Simulation summary

| formula | symmetry | theory | elastic stiffness C46 [GPa] |
|---|---|---|---|
| Nd$_{2}$CoPtO$_{6}$ | P2$_{1}$/c | r2SCAN+U | -6.3 |